Computed values

formula  symmetry  theory  remark  result
CuFeCl4  Cmcm  r2SCAN+U+rVV10  -  M_tot 0.00 μB per formula unit
BePdF6  P-1  r²SCAN  -  M_tot 0.00 μB per formula unit
Mn3CoH  P4/mmm  r²SCAN  -  net moment 5.44 μB/formula unit
NbMoO2F4  I4/m  r2SCAN+U  -  M_tot 0.00 μB per formula unit
double perovskite Ba2LuSbO6  -  r²SCAN  -  total magnetic moment 0.00 μB per formula unit
Ba2MoWO6  Fm-3m  BLYP  -  magnetic moment 1.45 μB per formula unit
Zr3TcOs2  Cmcm  r²SCAN  the magnetic order is undecided  magnetic moment per formula unit 0.27 μB
VHf2Se6  P-31m  r²SCAN  another spin order may be lower  magnetic moment 1.15 μB per formula unit